| compound | symmetry | theory | remark | energy of formation [eV/atom] | experiment |
|---|---|---|---|---|---|
| Mg4SiS6 | Cc | HSE06 | - | -1.3 | - |
| Tb3PSe2 | Immm | r2SCAN | - | -2.1 | - |
| Pb3Ir4FeLa2 | P-4m2 | PBEsol | - | -0.1 | - |
| indium(I) selenide | P6_3/mmc | SevenNet-0 (machine-learned potential) | - | -0.3 | - |
| C15H11BF2N2 | C2/c | r2SCAN+rVV10 | - | -0.3 | - |
| SrAu2N2H6 | C2/m | r2SCAN+rVV10 | - | -0.4 | - |
| Sn3MnCu13S16 | P-43n | r2SCAN | - | -0.4 | - |
| L12 FeNi3 | Pm-3m | HSE06 | - | -0.3 | - |
| Ti3Ni3GeSi2 | P-62m | PET-OMat-S (machine-learned potential) | - | -0.7 | - |
| Au2KPSe4 | I222 | LDA | doubtful: it includes the strain energy of another functional's geometry | -0.2 | - |
| Al2Ni2TaSc | C2/m | r2SCAN | - | -0.5 | - |
| copper ultraphosphate | P-1 | r2SCAN+U | - | -2.1 | - |
| TiFeTe | F-43m | r2SCAN | - | -0.4 | - |
| Pd3NiTiZrHfAs4 | Pm | r2SCAN | - | -0.8 | - |
| GaPdHf | P-6m2 | PBEsol | - | -0.7 | - |
| YCaRbCl6 | P-31c | r2SCAN+rVV10 | - | -2.7 | - |
| NbHfSe2Te2 | P3m1 | PET-MAD-S 1.6 (machine-learned potential) | doubtful: it includes the strain energy of another functional's geometry | -1.0 | - |
| MnTlSeF2 | P4/mmm | r2SCAN | - | -1.8 | - |
| Cu2ZnSnSe4 | I-42m | vdW-DF2 | - | -0.4 | Cu2ZnSnSe4 (I-4): formation enthalpy -391.91 kJ/mol (298 K, calorimetry from elements) |
| Sn2PbCaTe2S2 | Imma | LDA | doubtful: it includes the strain energy of another functional's geometry | -0.8 | - |
| W3Te2Se4 | Cmcm | r2SCAN | - | -0.4 | - |
| Bi4Sn2AuNi | Aea2 | r2SCAN+rVV10 | - | 0.1 | - |
| Pt3GeSe5 | P2_1/m | r2SCAN+rVV10 | - | -0.4 | - |
| GaCo2Y5 | I4/mcm | r2SCAN | - | -0.2 | - |